Calculated properties

YTiSi (yttrium titanium silicide) [No. 129] was studied in r²SCAN, where its PDOS(EF) of yttrium 4d orbitals per eV per atom of Y equals 0.53, its PDOS(EF) of titanium 3d orbitals per eV per atom of Ti equals 0.49 and its PDOS(EF) of silicon 3p orbitals per eV per atom of Si equals 0.099.

Within r2SCAN+U, Co1 Fe4 La2 O15 Sr3 [No. 166] is found to have a PDOS(EF) of strontium 4d orbitals per eV per atom of Sr of 0.001, a PDOS(EF) of lanthanum 5d orbitals per eV per atom of La of 0.001, a PDOS(EF) of lanthanum 4f orbitals per eV per atom of La of 0.002, a PDOS(EF) of cobalt 3d orbitals per eV per atom of Co of 0.15, a PDOS(EF) of iron 3d orbitals per eV per atom of Fe of 0.11 and a PDOS(EF) of oxygen 2p orbitals per eV per atom of O of 0.11.

CrPd15Sb4 (chromium palladium antimonide) [No. 123] was studied in r²SCAN, where its PDOS(EF) of chromium 3d orbitals per eV per atom of Cr equals 0.81, its PDOS(EF) of palladium 4d orbitals per eV per atom of Pd equals 0.29, its PDOS(EF) of antimony 5s orbitals per eV per atom of Sb equals 0.038 and its PDOS(EF) of antimony 5p orbitals per eV per atom of Sb equals 0.49.

Within r²SCAN, Ca2NiCu4Ga3 intermetallic [No. 115] is found to have a PDOS(EF) of calcium 3d orbitals per eV per atom of Ca of 0.35, a PDOS(EF) of nickel 3d orbitals per eV per atom of Ni of 0.77, a PDOS(EF) of copper 3d orbitals per eV per atom of Cu of 0.12, a PDOS(EF) of gallium 4s orbitals per eV per atom of Ga of 0.062 and a PDOS(EF) of gallium 4p orbitals per eV per atom of Ga of 0.65.

RuRh6Zn intermetallic [No. 123] was studied in r²SCAN, where its PDOS(EF) of ruthenium 4d orbitals per eV per atom of Ru equals 1.17, its PDOS(EF) of rhodium 4d orbitals per eV per atom of Rh equals 0.91 and its PDOS(EF) of zinc 3d orbitals per eV per atom of Zn equals 0.029.

Within r²SCAN, SrWMnP2 (strontium tungsten manganese phosphide) [No. 119] is found to have a PDOS(EF) of strontium 4d orbitals per eV per atom of Sr of 0.33, a PDOS(EF) of tungsten 5d orbitals per eV per atom of W of 1.26, a PDOS(EF) of manganese 3d orbitals per eV per atom of Mn of 0.51 and a PDOS(EF) of phosphorus 3p orbitals per eV per atom of P of 0.17.

Within r²SCAN, Fe2VGa intermetallic [No. 225] is found to have a PDOS(EF) of iron 3d orbitals per eV per atom of Fe of 0.49, a PDOS(EF) of vanadium 3d orbitals per eV per atom of V of 0.22, a PDOS(EF) of gallium 4s orbitals per eV per atom of Ga of 0.010 and a PDOS(EF) of gallium 4p orbitals per eV per atom of Ga of 0.099.

ScMgGa4 intermetallic [No. 71] was studied in r²SCAN, where its PDOS(EF) of scandium 3d orbitals per eV per atom of Sc equals 0.91, its PDOS(EF) of gallium 4s orbitals per eV per atom of Ga equals 0.048 and its PDOS(EF) of gallium 4p orbitals per eV per atom of Ga equals 0.21.

Within r²SCAN, Mn22AlC6 (manganese aluminum carbide) [No. 225] is found to have a PDOS(EF) of manganese 3d orbitals per eV per atom of Mn of 0.71, a PDOS(EF) of aluminum 3p orbitals per eV per atom of Al of 0.23 and a PDOS(EF) of carbon 2p orbitals per eV per atom of C of 0.11.

Mn3Sn2Ge (manganese tin germanide) [No. 191] was studied in r²SCAN, where its PDOS(EF) of manganese 3d orbitals per eV per atom of Mn equals 0.52, its PDOS(EF) of tin 5s orbitals per eV per atom of Sn equals 0.011, its PDOS(EF) of tin 5p orbitals per eV per atom of Sn equals 0.20, its PDOS(EF) of germanium 4s orbitals per eV per atom of Ge equals 0.041 and its PDOS(EF) of germanium 4p orbitals per eV per atom of Ge equals 0.12.

Within r²SCAN, ScZrCoZn intermetallic [No. 216] is found to have a PDOS(EF) of scandium 3d orbitals per eV per atom of Sc of 0.64, a PDOS(EF) of zirconium 4d orbitals per eV per atom of Zr of 0.92, a PDOS(EF) of cobalt 3d orbitals per eV per atom of Co of 0.21 and a PDOS(EF) of zinc 3d orbitals per eV per atom of Zn of 0.016.

Sc4CoPd2 intermetallic [No. 166] was studied in r²SCAN, where its PDOS(EF) of scandium 3d orbitals per eV per atom of Sc equals 0.46, its PDOS(EF) of cobalt 3d orbitals per eV per atom of Co equals 0.19 and its PDOS(EF) of palladium 4d orbitals per eV per atom of Pd equals 0.098.